According to r2SCAN, AgIn with Pb on 2 of 10 In sites (remark: it fails the test of stability) has a volume change on forming from the elements of -2.03 %, a heat of formation of 0.0337 eV/atom and an energy above competing phases of 0.080 eV/atom.

At the r2SCAN level, Ni3In7 in which palladium replaces 2 of 6 nickel atoms shows a volume change on forming from the elements of -8.85 %, a heat of formation of -0.274 eV/atom and an energy above competing phases of 0.0027 eV/atom.

At the r2SCAN level, the Ag3In-based alloy with site fractions of 2/15 Cu on the Ag sublattice and 2/5 Sn on the In sublattice shows a volume change on forming from the elements of -5.73 %, a heat of formation of 0.00403 eV/atom and an energy above competing phases of 0.041 eV/atom.

At the r2SCAN level, the PdSn4-based alloy with site fractions of 1/4 Ag on the Pd sublattice and 2/16 Pb on the Sn sublattice shows a volume change on forming from the elements of -2.03 %, a heat of formation of -0.1662 eV/atom and an energy above competing phases of 0.0234 eV/atom.

According to r2SCAN, NiGa in which lead replaces 2 of 10 gallium atoms (remark: it fails the test of stability) has a volume change on forming from the elements of -16.11 %, a heat of formation of -0.1552 eV/atom and an energy above competing phases of 0.1917 eV/atom.

According to r2SCAN, the Cu3Sn-based alloy with site fractions of 6/30 Zn on the Cu sublattice and 2/10 Al on the Sn sublattice (remark: it fails the test of stability) has a volume change on forming from the elements of -7.10 %, a heat of formation of -0.0224 eV/atom and an energy above competing phases of 0.072 eV/atom.

According to r2SCAN, Pd2Al3 in which lead replaces 4 of 12 aluminum atoms (remark: it fails the test of stability) has a volume change on forming from the elements of 0.81 %, a heat of formation of -0.5273 eV/atom and an energy above competing phases of 0.2195 eV/atom.

According to r2SCAN, the Cu3Sn-based alloy with site fractions of 6/30 Au on the Cu sublattice and 2/10 Bi on the Sn sublattice (remark: it fails the test of stability) has a volume change on forming from the elements of -7.83 %, a heat of formation of 0.0168 eV/atom and an energy above competing phases of 0.081 eV/atom.